Calculated properties

- Zr₂La₂O₇ (space group C2/m), Mn_Zr center: r2SCAN with HSE06 band edges zero-phonon line for hole capture in charge state -1 2.84 eV, lattice relaxation energy for hole capture by the -1 charge state 1.34 eV, mean phonon energy of the q → q + 1 hole-capture transition with q = -1 58 meV, classical barrier for nonradiative hole capture in charge state -1 0.42 eV, peak emission energy Eem for hole capture at charge -1 (if radiative) 1.49 eV, luminescence band width at 300 K for capture of a hole by the defect with charge -1 0.73 eV
- Bi₄P₆Se₁₈ (space group P-1), Sb_Se center, 2i position, fractional coordinates 0.39, 0.83, 0.93: r2SCAN+rVV10 with HSE06 band edges (remark: further charges may be stable) zero-phonon line energy E_ZPL for capture of an electron by the defect with charge 0 1.31 eV, lattice reorganization energy λ (e⁻ capture, initial q = 0) 0.34 eV, mean phonon energy ħω for electron capture at q = 0 17 meV, lower bound on the electron–phonon coupling strength (Huang–Rhys S) for electron capture at defect charge 0 19.9, configuration-coordinate crossing-point barrier for electron capture by the 0 charge state 0.69 eV, luminescence band maximum for radiative capture of an electron by the defect with charge 0 0.97 eV
- columbite-type V₂ZnO₆, Vac_O center, on the 8d position, fractional coordinates 0.08, 0.12, 0.6: r2SCAN with HSE06 band edges (remark: further charges may be stable) zero-phonon line for hole capture in charge state +1 2.68 eV, lattice relaxation energy for hole capture by the +1 charge state 0.73 eV, mean phonon energy of the q → q + 1 hole-capture transition with q = +1 73 meV, lower limit on the Huang–Rhys factor for hole capture by a center of charge +1 10.1, classical barrier for nonradiative hole capture in charge state +1 1.28 eV, peak emission energy Eem for hole capture at charge +1 (if radiative) 1.94 eV
- SrSiO3 (space group P-1), N on O's site, site 2i at 0.44 0.69 0.86: r2SCAN with HSE06 band edges zero-phonon line energy E_ZPL for capture of an electron by the defect with charge 0 3.69 eV, lattice reorganization energy λ (e⁻ capture, initial q = 0) 1.38 eV, mean phonon energy ħω for electron capture at q = 0 81 meV, lower bound on the electron–phonon coupling strength (Huang–Rhys S) for electron capture at defect charge 0 17.1, luminescence band maximum for radiative capture of an electron by the defect with charge 0 2.30 eV
- 2H-MoS2 (space group P63/mmc), K on Mo's site: r2SCAN+rVV10 with HSE06 band edges (remark: further charges may be stable) zero-phonon line energy E_ZPL for capture of an electron by the defect with charge -1 0.80 eV, lattice reorganization energy λ (e⁻ capture, initial q = -1) 0.17 eV, mean phonon energy ħω for electron capture at q = -1 19 meV, lower bound on the electron–phonon coupling strength (Huang–Rhys S) for electron capture at defect charge -1 8.6, configuration-coordinate crossing-point barrier for electron capture by the -1 charge state 0.59 eV, luminescence band maximum for radiative capture of an electron by the defect with charge -1 0.63 eV
- ZrSr₂O₄ (space group Pbam), Fe_Zr center: r2SCAN with HSE06 band edges (remark: further charges may be stable) zero-phonon line energy E_ZPL for capture of an electron by the defect with charge 0 3.08 eV, lattice reorganization energy λ (e⁻ capture, initial q = 0) 1.25 eV, mean phonon energy ħω for electron capture at q = 0 75 meV, luminescence band maximum for radiative capture of an electron by the defect with charge 0 1.83 eV, emission bandwidth at 300 K for electron capture by a center of charge 0 0.76 eV
- Mo₃Y₂O₁₂ (space group Pba2), V_O center, multiplicity 4, Wyckoff letter c, fractional position 0.01, 0.37, 0.43: r2SCAN with HSE06 band edges (remark: further charges may be stable) zero-phonon line for hole capture in charge state +1 2.90 eV, lattice relaxation energy for hole capture by the +1 charge state 1.25 eV, mean phonon energy of the q → q + 1 hole-capture transition with q = +1 67 meV, lower limit on the Huang–Rhys factor for hole capture by a center of charge +1 18.5, classical barrier for nonradiative hole capture in charge state +1 0.55 eV, peak emission energy Eem for hole capture at charge +1 (if radiative) 1.65 eV
- MoErO₄Cl (space group C2/m), F_O center, 8j site at (0.2, 0.31, 0.15): r2SCAN with HSE06 band edges zero-phonon line for hole capture in charge state 0 2.64 eV, lattice relaxation energy for hole capture by the 0 charge state 1.52 eV, mean phonon energy of the q → q + 1 hole-capture transition with q = 0 57 meV, classical barrier for nonradiative hole capture in charge state 0 0.21 eV, peak emission energy Eem for hole capture at charge 0 (if radiative) 1.12 eV, luminescence band width at 300 K for capture of a hole by the defect with charge 0 0.77 eV
- orthorhombic ZnGeN₂, Zn_Ge center: r2SCAN with HSE06 band edges zero-phonon line for hole capture in charge state -2 1.72 eV, lattice relaxation energy for hole capture by the -2 charge state 0.22 eV, peak emission energy Eem for hole capture at charge -2 (if radiative) 1.50 eV, luminescence band width at 300 K for capture of a hole by the defect with charge -2 0.25 eV
- β-Si3N4 (space group P63/m), interstitial Mg: r2SCAN with HSE06 band edges (remark: further charges may be stable) zero-phonon line for hole capture in charge state +1 4.30 eV, lattice relaxation energy for hole capture by the +1 charge state 0.76 eV, mean phonon energy of the q → q + 1 hole-capture transition with q = +1 73 meV, lower limit on the Huang–Rhys factor for hole capture by a center of charge +1 10.3, classical barrier for nonradiative hole capture in charge state +1 4.14 eV, peak emission energy Eem for hole capture at charge +1 (if radiative) 3.54 eV
- Sr2GaNbO6 (space group I4/m), N on O's site, site 4e at 0 0 0.25: r2SCAN with HSE06 band edges zero-phonon line energy E_ZPL for capture of an electron by the defect with charge 0 3.34 eV, lattice reorganization energy λ (e⁻ capture, initial q = 0) 1.31 eV, mean phonon energy ħω for electron capture at q = 0 57 meV, lower bound on the electron–phonon coupling strength (Huang–Rhys S) for electron capture at defect charge 0 22.9, luminescence band maximum for radiative capture of an electron by the defect with charge 0 2.03 eV
- Cd₃MgTe₄ (space group P-43m), F_Te center: r2SCAN+rVV10 with HSE06 band edges zero-phonon line energy E_ZPL for capture of an electron by the defect with charge 0 1.03 eV, lattice reorganization energy λ (e⁻ capture, initial q = 0) 0.83 eV, mean phonon energy ħω for electron capture at q = 0 13 meV, lower bound on the electron–phonon coupling strength (Huang–Rhys S) for electron capture at defect charge 0 62.9, configuration-coordinate crossing-point barrier for electron capture by the 0 charge state 0.01 eV
- Ga2SbP (space group I-42d), O on P's site: r2SCAN with HSE06 band edges zero-phonon line for hole capture in charge state 0 0.90 eV, lattice relaxation energy for hole capture by the 0 charge state 0.30 eV, mean phonon energy of the q → q + 1 hole-capture transition with q = 0 14 meV, lower limit on the Huang–Rhys factor for hole capture by a center of charge 0 21.2, classical barrier for nonradiative hole capture in charge state 0 0.30 eV, peak emission energy Eem for hole capture at charge 0 (if radiative) 0.60 eV
- Li₂GeO₃ (space group Cmc2₁), V_Li center: r2SCAN with HSE06 band edges (remark: further charges may be stable) zero-phonon line energy E_ZPL for capture of an electron by the defect with charge 0 3.51 eV, lattice reorganization energy λ (e⁻ capture, initial q = 0) 1.13 eV, mean phonon energy ħω for electron capture at q = 0 71 meV, lower bound on the electron–phonon coupling strength (Huang–Rhys S) for electron capture at defect charge 0 15.8, configuration-coordinate crossing-point barrier for electron capture by the 0 charge state 1.26 eV, luminescence band maximum for radiative capture of an electron by the defect with charge 0 2.39 eV
- Sc₂Sr₃O₆ (space group I4/mmm), Li_Sr center, crystallographic site 4e, x/a = 0, y/b = 0, z/c = 0.18: r2SCAN with HSE06 band edges (remark: further charges may be stable) zero-phonon line energy E_ZPL for capture of an electron by the defect with charge 0 3.42 eV, lattice reorganization energy λ (e⁻ capture, initial q = 0) 0.94 eV, mean phonon energy ħω for electron capture at q = 0 57 meV, lower bound on the electron–phonon coupling strength (Huang–Rhys S) for electron capture at defect charge 0 16.4, configuration-coordinate crossing-point barrier for electron capture by the 0 charge state 1.65 eV, luminescence band maximum for radiative capture of an electron by the defect with charge 0 2.49 eV
- NaInSnS4 (space group I-4), F on S's site: r2SCAN+rVV10 with HSE06 band edges (remark: further charges may be stable) zero-phonon line for hole capture in charge state -1 2.02 eV, lattice relaxation energy for hole capture by the -1 charge state 1.33 eV, peak emission energy Eem for hole capture at charge -1 (if radiative) 0.69 eV, luminescence band width at 300 K for capture of a hole by the defect with charge -1 0.62 eV
- Zr₃Y₄O₁₂ (space group P-1), N_O center, 2i position, fractional coordinates 0.17, 0.43, 0.57: r2SCAN with HSE06 band edges zero-phonon line energy E_ZPL for capture of an electron by the defect with charge 0 3.78 eV, lattice reorganization energy λ (e⁻ capture, initial q = 0) 1.30 eV, mean phonon energy ħω for electron capture at q = 0 54 meV, lower bound on the electron–phonon coupling strength (Huang–Rhys S) for electron capture at defect charge 0 24.1, luminescence band maximum for radiative capture of an electron by the defect with charge 0 2.48 eV
- InBiS₃ (space group P2₁/m), V_S center, crystallographic site 2e, x/a = 0.75, y/b = 0.25, z/c = 0.48: r2SCAN+rVV10 with HSE06 band edges (remark: further charges may be stable) zero-phonon line energy E_ZPL for capture of an electron by the defect with charge +1 1.15 eV, lattice reorganization energy λ (e⁻ capture, initial q = +1) 0.50 eV, mean phonon energy ħω for electron capture at q = +1 21 meV, lower bound on the electron–phonon coupling strength (Huang–Rhys S) for electron capture at defect charge +1 24.0, configuration-coordinate crossing-point barrier for electron capture by the +1 charge state 0.22 eV, luminescence band maximum for radiative capture of an electron by the defect with charge +1 0.65 eV
- C₈H₄F₃N (space group P2₁/c), V_F center, crystallographic site 4e, x/a = 0.2, y/b = 0.61, z/c = 0.25: r2SCAN+rVV10 with HSE06 band edges (remark: further charges may be stable) zero-phonon line energy E_ZPL for capture of an electron by the defect with charge +1 3.43 eV, lattice reorganization energy λ (e⁻ capture, initial q = +1) 0.28 eV, mean phonon energy ħω for electron capture at q = +1 115 meV, configuration-coordinate crossing-point barrier for electron capture by the +1 charge state 8.82 eV, luminescence band maximum for radiative capture of an electron by the defect with charge +1 3.15 eV, emission bandwidth at 300 K for electron capture by a center of charge +1 0.43 eV
- ZnTaO3F (space group P-1), F on O's site, site 2i at 0.21 0.38 0.9: r2SCAN with HSE06 band edges (remark: further charges may be stable) zero-phonon line for hole capture in charge state -1 4.69 eV, lattice relaxation energy for hole capture by the -1 charge state 2.30 eV, mean phonon energy of the q → q + 1 hole-capture transition with q = -1 37 meV, classical barrier for nonradiative hole capture in charge state -1 0.62 eV, peak emission energy Eem for hole capture at charge -1 (if radiative) 2.40 eV, luminescence band width at 300 K for capture of a hole by the defect with charge -1 0.87 eV
- 2H-ScCuO₂, Hᵢ center: r2SCAN with HSE06 band edges zero-phonon line for hole capture in charge state -1 2.08 eV, lattice relaxation energy for hole capture by the -1 charge state 0.44 eV, mean phonon energy of the q → q + 1 hole-capture transition with q = -1 70 meV, classical barrier for nonradiative hole capture in charge state -1 1.55 eV, peak emission energy Eem for hole capture at charge -1 (if radiative) 1.64 eV, luminescence band width at 300 K for capture of a hole by the defect with charge -1 0.44 eV